First-principles data

KSrTaS$_4$ in P2$_1$/m, monoclinic was studied in r2SCAN+rVV10, where its per-atom electron population of the occupied K(3p) states equals 6.0, its DOS-weighted average of E − E$_{VBM}$ over occupied K 3p states equals -12.65 eV, its per-atom electron population of the occupied Ta(5d) states equals 3.7, its per-atom electron population of the occupied S(3p) states equals 4.8 and its DOS-weighted average of E − E$_{VBM}$ over occupied S 3p states equals -1.64 eV. Within r²SCAN, Sc$_2$Fe$_2$Si$_2$C in C2/m, monoclinic is found to have a per-atom electron population of the occupied C(2p) states of 3.3 and a normalized first moment of the occupied C 2p projected density of states about E$_F$ of -4.24 eV. KCrP$_2$Se$_2$S$_5$ in C2, monoclinic was studied in r2SCAN+rVV10, where its per-atom electron population of the occupied K(3p) states equals 6.0, its DOS-weighted average of E − E$_{VBM}$ over occupied K 3p states equals -13.32 eV, its per-atom electron population of the occupied Cr(3d) states equals 4.7, its DOS-weighted average of E − E$_{VBM}$ over occupied Cr 3d states equals -1.82 eV, its per-atom electron population of the occupied P(3p) states equals 2.9 and its per-atom electron population of the occupied Se(4p) states equals 4.5. PtInAl in Pnma, orthorhombic was studied in r²SCAN, where its per-atom electron population of the occupied Pt(5d) states equals 9.0, its normalized first moment of the occupied Pt 5d projected density of states about E$_F$ equals -4.32 eV, its per-atom electron population of the occupied In(5s) states equals 1.1, its normalized first moment of the occupied In 5s projected density of states about E$_F$ equals -5.99 eV, its per-atom electron population of the occupied In(5p) states equals 2.0 and its normalized first moment of the occupied In 5p projected density of states about E$_F$ equals -4.27 eV. Ti4InAlN2 in P-6m2 was studied in r²SCAN, where its per-atom electron population of the occupied Al(3p) states equals 2.4, its normalized first moment of the occupied Al 3p projected density of states about E$_F$ equals -2.93 eV, its per-atom electron population of the occupied N(2p) states equals 4.1 and its normalized first moment of the occupied N 2p projected density of states about E$_F$ equals -5.62 eV. Ba5Si3 in P4/ncc was studied in r²SCAN, where its per-atom electron population of the occupied Ba(5p) states equals 6.0, its normalized first moment of the occupied Ba 5p projected density of states about E$_F$ equals -14.11 eV, its per-atom electron population of the occupied Si(3p) states equals 4.1 and its normalized first moment of the occupied Si 3p projected density of states about E$_F$ equals -1.30 eV. Mg$_2$TiRh$_4$Ga in P4/mmm, tetragonal was studied in r²SCAN, where its per-atom electron population of the occupied Ti(3d) states equals 2.7, its normalized first moment of the occupied Ti 3d projected density of states about E$_F$ equals -2.70 eV, its per-atom electron population of the occupied Rh(4d) states equals 8.6, its normalized first moment of the occupied Rh 4d projected density of states about E$_F$ equals -2.64 eV, its per-atom electron population of the occupied Ga(4s) states equals 1.2 and its normalized first moment of the occupied Ga 4s projected density of states about E$_F$ equals -7.29 eV. Within r2SCAN+U, Ba$_5$Ti$_4$TaO$_{15}$ in Cmmm, orthorhombic is found to have a per-atom electron population of the occupied O(2p) states of 5.0 and a normalized first moment of the occupied O 2p projected density of states about E$_F$ of -4.83 eV. Rb$_3$NdBi$_2$Se$_6$ in C2/m, monoclinic was studied in r2SCAN+rVV10, where its per-atom electron population of the occupied Rb(4p) states equals 6.0, its DOS-weighted average of E − E$_{VBM}$ over occupied Rb 4p states equals -10.47 eV, its per-atom electron population of the occupied Nd(5d) states equals 1.8, its per-atom electron population of the occupied Bi(6s) states equals 2.0, its DOS-weighted average of E − E$_{VBM}$ over occupied Bi 6s states equals -9.70 eV and its per-atom electron population of the occupied Bi(6p) states equals 2.2. Li$_5$Pt$_2$H$_9$ in I4/mcm, tetragonal was studied in r²SCAN, where its per-atom electron population of the occupied Pt(5d) states equals 9.0, its DOS-weighted average of E − E$_{VBM}$ over occupied Pt 5d states equals -4.15 eV, its per-atom electron population of the occupied H(1s) states equals 1.3 and its DOS-weighted average of E − E$_{VBM}$ over occupied H 1s states equals -5.17 eV. CoNb$_4$C$_2$S$_4$ in P2/m, monoclinic was studied in r²SCAN, where its per-atom electron population of the occupied Co(3d) states equals 7.7, its normalized first moment of the occupied Co 3d projected density of states about E$_F$ equals -1.82 eV, its per-atom electron population of the occupied Nb(4d) states equals 4.0, its per-atom electron population of the occupied C(2p) states equals 3.2, its normalized first moment of the occupied C 2p projected density of states about E$_F$ equals -4.56 eV and its per-atom electron population of the occupied S(3p) states equals 4.5. Within r2SCAN+rVV10, C$_{13}$H$_7$F$_6$N$_5$ in C2/c, monoclinic is found to have a per-atom electron population of the occupied C(2p) states of 2.5, a DOS-weighted average of E − E$_{VBM}$ over occupied C 2p states of -5.18 eV, a per-atom electron population of the occupied H(1s) states of 0.7, a DOS-weighted average of E − E$_{VBM}$ over occupied H 1s states of -6.19 eV, a per-atom electron population of the occupied N(2p) states of 3.2 and a DOS-weighted average of E − E$_{VBM}$ over occupied N 2p states of -4.43 eV.